GaAl3N4 (space group Pm) by DFT (r2SCAN) -> max. longitudinal piezo coefficient e 1.24 C/m², maximum longitudinal piezoelectric coefficient d33* 4.0 pC/N, maximum shear piezoelectric coefficient d 5.1 pC/N, hydrostatic charge coefficient dh (absolute value) 0.5 pC/N, longitudinal piezoelectric g constant maximised over direction 44.9 mV m/N, (k_t²)_max 4.5 %
AgPtAsS2 (space group Cmc2_1, #36) by DFT (r2SCAN) -> max. longitudinal piezo coefficient e 0.52 C/m², hydrostatic charge coefficient dh (absolute value) 0.1 pC/N, (k_t²)_max 0.7 %